r2SCAN run on Ba₂BC₂N₂(CN) (R3m, No. 160) finished: conventional cell volume (hexagonal axes) = 503.5 Å³, number of atoms in the cell = 27, volume per atom = 18.65 Å³